[r2SCAN meta-GGA] Co2HfAl [Fm-3m]: bulk modulus = 162 GPa
[r2SCAN meta-GGA] RbZn4(BO3)3 [P2/c], B and Zn on each other's sites, charge: 0: energy to exchange two nearby atoms = 2.04 eV
[band alignment in G0W0 (on r²SCAN's bands)] CdC6O4N10H8 (001) [C2/c, No. 15]: surface ionisation energy by G0W0 at the most stable face = 7.47 eV, surface electron affinity by G0W0 at the most stable face = -0.05 eV
[HSE06 hybrid DFT] IrNbSi [F-43m, No. 216]: calculated band gap = 1.1 eV
[GFN1-xTB (tight binding)] ordered Si0.5Sn0.5 [Cm, No. 8], at 3 GPa (remark: doubtful: this method may have relaxed the cell to another structure than the given one): volume = 25 Å³ per atom
[HSE06 hybrid DFT] Al6Si5 [R-3c], -2.4% biaxial strain in the (0001) plane: volume = 18 Å³ per atom
[r2SCAN meta-GGA] Y2NiZn16 [R3m]: resistivity times mean free path along worst axis = 21.2 ×10⁻¹⁶ Ω m²
[r2SCAN meta-GGA] Nb6OsPt [Pm-3], (321) surface: surface energy = 2.8 J/m²
[HSE06 with r²SCAN's spin-orbit shift] MoSi2N4 on GaGeTe: calculated lower sheet's gap = 1.58 eV, calculated upper sheet's gap = 2.40 eV
[r²SCAN+rVV10] HgSb2 [I4_1/amd, No. 141]: states at the Fermi level = 0.35 per eV per atom
[r²SCAN with HSE06 band edges] FePS [P21/c], Fe vacancy (remark: further charges may be stable): unpaired electrons (charge +3) = 1, unpaired electrons (charge +2) = 0.00, unpaired electrons (charge +1) = 1, unpaired electrons (charge 0) = 2
[r2SCAN meta-GGA] Y2RhPt3Si4 [P-4m2]: plasma frequency = 4.40 eV, rms Fermi velocity = 5.53 ×10⁵ m/s, resistivity times mean free path = 14.7 ×10⁻¹⁶ Ω m², lowest plasma frequency = 3.66 eV, highest plasma frequency = 4.73 eV, resistivity times mean free path along best axis = 12.6 ×10⁻¹⁶ Ω m²
[r2SCAN meta-GGA] AgZn2AlS4 [I-42m]: strongest Raman line = 277 cm-1, strongest Raman line percent of area = 31, strongest Raman line efficiency = 150 ×10⁻⁹ per cm per sr, total Raman efficiency = 490 ×10⁻⁹ per cm per sr, mean electronic permittivity = 5.40
[DFT-LDA] In2Mg [I4/mmm, No. 139], +3% axial strain in the [110] direction: volume = 22 Å³ per atom
[r2SCAN meta-GGA] ordered IrGe0.75Si0.25 (101) [Pm, No. 6], Ge termination above Ge and 2 Ir and, on the other side, Ge termination above Si: mean surface energy = 1.82 J/m², mean tensile surface stress averaged over directions = 2.7 N/m
[r²SCAN with HSE06 band edges] tungsten on cadmium selenide (0001) (remark: this method failed a lab check: a barrier's change between two contacts on one III–V crystal; this method failed a lab check: a barrier's change between two nitrides or other such compounds on Si or Ge): electron barrier = -0.602 eV, hole barrier = 2.02 eV
[HSE06+D3] MnTl2Te2 [R-3m, No. 166]: calculated band gap = 0.0 eV
[G0W0+BSE] ordered Sc0.5Al0.5N [P3m1, No. 156], -0.75% axial strain in the [11-20] direction: binding energy of the lowest direct exciton = 0.319 eV, energy of the lowest bright exciton = 4.134 eV, refractive index at 589 nm with excitons = 2.515
[r²SCAN+U] V4Mn2O9 [C2/c, No. 15]: net magnetic moment = 1.1 μB per atom
[CHGNet 0.3.0 (machine-learned potential)] Cu4TiAgPt4 [Pmmm, No. 47], (100) biaxial strain, ε∥ = -4.5%, ε⊥ = 0 (remark: without LO-TO splitting): highest zone-center phonon frequency = 245 cm⁻¹
[r2SCAN meta-GGA] TiSi2-type titanium digermanide, -1.5% axial strain in the [001] direction: lowest optical phonon at the zone centre (negative if imaginary) = 96.13 cm⁻¹
[r2SCAN meta-GGA] ZnLiHf [P-6m2, No. 187], keeping the HfCuZn lattice: density of states within about 0.2 eV of the Fermi level = 0.886 states/eV per atom, mean Fermi velocity = 2.988 10⁵ m/s, Drude plasma energy (mean over directions) = 4.347 eV, Drude plasma energy (in the basal plane) = 3.704 eV, Drude plasma energy (along c) = 5.408 eV, resistivity times mean free path, ρλ (mean over directions) = 9.784 10⁻¹⁶ Ω m²
[r²SCAN + spin-orbit coupling] 21R-silicon carbide [R3m, No. 160], p-type carriers: Seebeck coefficient at 900 K (doping 1e+20 per cm³) = 348 μV/K, Seebeck coefficient at 900 K (doping 1e+21 per cm³) = 165 μV/K
[r²SCAN+rVV10 shifted to the HSE06 gap] OsLi3Br8 [C222, No. 21]: calculated onset above band gap = 0.06 eV, onset of direct absorption at 10 per μm = 1.28 eV, direct absorption at 589 nm = 16 per μm, efficiency of an ideal solar cell 0.5 μm thick by direct absorption = 24.6 %
[r²SCAN+U] MgV2O10P2 [C2/m, No. 12]: electron mass (along c) = 10 m_e, electron mass (normal to the bc plane) = 45 m_e
[r²SCAN+rVV10] BiSn4Ba3 [I4/mcm, No. 140]: formation energy = -0.8 eV per atom
[SCAN] Co2NbSi2 [I4/mmm], +1.6% biaxial strain in the (100) plane: density of states within about 0.2 eV of the Fermi level = 0.447 states/eV per atom
[r²SCAN with HSE06 band edges] BaLa2Sc2O7 [P42/mnm], O vacancy, site 8j at 0.3 0.3 0.29 (remark: further charges may be stable): unpaired electrons (charge +2) = 0.00, unpaired electrons (charge +1) = 1, unpaired electrons (charge 0) = 0.00
[SOGGA11] Al3CuNiPt [P3m1, No. 156]: resistivity times mean free path, ρλ (along c) = 15.46 10⁻¹⁶ Ω m²
[r2SCAN meta-GGA] WNiRh [Imm2]: states at the Fermi level per eV per atom of its element (W 5d) = 0.68, states at the Fermi level per eV per atom of its element (Ni 3d) = 0.67, states at the Fermi level per eV per atom of its element (Rh 4d) = 0.42
[DFT (PBEsol)] TaLaCa2O6 [R-3, No. 148], (0001)-plane biaxial strain: -1.6% (remark: without LO-TO splitting): highest zone-center phonon frequency = 771 cm⁻¹
[r²SCAN+U] CoZnMgF6 (10-10) [P-31c, No. 163], ZnF2 (out of ZnCoF4) termination above CoF2 (out of ZnCoF4) and Mg2F4: filled surface states above valence top = 0.54 eV, empty surface states below conduction bottom = 0.42 eV, tensile surface stress averaged over directions = -0.3 N/m